TiN (110) contact to ML antimonene | r²SCAN+rVV10 (remark: the sheet didn't stay whole) | unrelaxed W_sep 2.201 J m⁻² | interfacial spacing 2.451 Å | contact work function 3.060 eV | ΔE_vac on adding the sheet 0.908 eV
Mg (10-10) contact to ML MoSSe (S side down) | r²SCAN+rVV10 | unrelaxed W_sep 0.714 J m⁻² | interfacial spacing 2.42 Å | contact work function 3.74 eV | ΔE_vac on adding the sheet 0.283 eV
NiSi2 (111) contact to ML MoSe2 | r²SCAN+rVV10 | unrelaxed W_sep 0.379 J m⁻² | interfacial spacing 3.099 Å | contact work function 4.664 eV | ΔE_vac on adding the sheet -0.133 eV
monolayer MoSSe (Se side down) on Pd(100) | r²SCAN+rVV10 | unrelaxed W_sep 1.488 J m⁻² | interfacial spacing 2.375 Å | contact work function 5.165 eV | ΔE_vac on adding the sheet 0.290 eV
monolayer WSSe (Se side down) on Mg(0001) | r²SCAN+rVV10 | unrelaxed W_sep 0.386 J m⁻² | interfacial spacing 2.937 Å | contact work function 3.918 eV | ΔE_vac on adding the sheet 0.748 eV
monolayer MoTe2 on Hf(10-10) | r²SCAN+rVV10 | unrelaxed W_sep 1.73 J m⁻² | interfacial spacing 2.41 Å | contact work function 4.00 eV | ΔE_vac on adding the sheet 0.398 eV
TaSe2 contact to ML PtSe2 | r²SCAN+rVV10 | unrelaxed W_sep 0.294 J m⁻² | interfacial spacing 3.32 Å | contact work function 5.59 eV | ΔE_vac on adding the sheet -0.193 eV
Ga (010) contact to ML HfSe2 | r²SCAN+rVV10 | unrelaxed W_sep 0.631 J m⁻² | interfacial spacing 2.56 Å | contact work function 4.79 eV | ΔE_vac on adding the sheet 0.0429 eV
monolayer Bi2Se3 on Pt3Sn(111) | r²SCAN+rVV10 | unrelaxed W_sep 0.850 J m⁻² | interfacial spacing 2.619 Å | contact work function 5.091 eV | ΔE_vac on adding the sheet -0.154 eV
TiN (110) contact to ML GaS | r²SCAN+rVV10 (remark: the sheet didn't stay whole) | unrelaxed W_sep 1.758 J m⁻² | interfacial spacing 2.358 Å | contact work function 3.096 eV | ΔE_vac on adding the sheet 1.459 eV
monolayer PtSe2 on CoSi2(111) | r²SCAN+rVV10 | unrelaxed W_sep 0.724 J m⁻² | interfacial spacing 2.51 Å | contact work function 5.24 eV | ΔE_vac on adding the sheet -0.389 eV
Al (100) contact to ML Bi2Se3 | r²SCAN+rVV10 | unrelaxed W_sep 0.491 J m⁻² | interfacial spacing 2.73 Å | contact work function 4.368 eV | ΔE_vac on adding the sheet 0.292 eV
ZrN (100) contact to ML PbI2 | r²SCAN+rVV10 (remark: the sheet didn't stay whole) | unrelaxed W_sep 1.79 J m⁻² | interfacial spacing 2.98 Å | contact work function 2.23 eV | ΔE_vac on adding the sheet 2.87 eV
Pd (110) contact to ML ZrNCl | r²SCAN+rVV10 | unrelaxed W_sep 0.644 J m⁻² | interfacial spacing 2.386 Å | contact work function 4.889 eV
Rh (111) contact to ML MoSSe (S side down) | r²SCAN+rVV10 | unrelaxed W_sep 1.664 J m⁻² | interfacial spacing 2.164 Å | contact work function 5.215 eV | ΔE_vac on adding the sheet -0.849 eV
Ti2CCl2 contact to ML MoSe2 | r²SCAN+rVV10 | unrelaxed W_sep 0.282 J m⁻² | interfacial spacing 3.37 Å | contact work function 4.62 eV | ΔE_vac on adding the sheet 0.117 eV
Ta (110) contact to ML MoSSe (S side down) | r²SCAN+rVV10 (remark: the sheet didn't stay whole) | unrelaxed W_sep 2.27 J m⁻² | interfacial spacing 2.18 Å | contact work function 4.98 eV | ΔE_vac on adding the sheet -0.677 eV
monolayer BiOCl on 1T-TaS2 | r²SCAN+rVV10 | unrelaxed W_sep 0.232 J m⁻² | interfacial spacing 3.192 Å | contact work function 5.195 eV
RuO2 (110) contact to ML Bi2Te3 | r²SCAN+rVV10 | unrelaxed W_sep 0.539 J m⁻² | interfacial spacing 2.021 Å | contact work function 5.496 eV | ΔE_vac on adding the sheet -0.781 eV
Hf (10-10) contact to ML SnS2 | r²SCAN+rVV10 (remark: the sheet didn't stay whole) | unrelaxed W_sep 8.861 J m⁻² | interfacial spacing 1.158 Å | contact work function 3.923 eV | ΔE_vac on adding the sheet 2.086 eV
Pt (110) contact to ML PdS2 | r²SCAN+rVV10 (remark: the sheet didn't stay whole) | unrelaxed W_sep 2.07 J m⁻² | interfacial spacing 2.04 Å | contact work function 5.38 eV | ΔE_vac on adding the sheet -0.412 eV
monolayer PtS2 on graphite | r²SCAN+rVV10 | unrelaxed W_sep 0.306 J m⁻² | interfacial spacing 3.384 Å | contact work function 4.312 eV | ΔE_vac on adding the sheet 0.459 eV
TiN (100) contact to ML GeSe | r²SCAN+rVV10 | unrelaxed W_sep 0.943 J m⁻² | interfacial spacing 2.85 Å | contact work function 2.82 eV | ΔE_vac on adding the sheet 0.795 eV
Rh (100) contact to ML TiS3 | r²SCAN+rVV10 (remark: the sheet didn't stay whole) | unrelaxed W_sep 3.46 J m⁻² | interfacial spacing 1.91 Å | contact work function 5.21 eV | ΔE_vac on adding the sheet -0.210 eV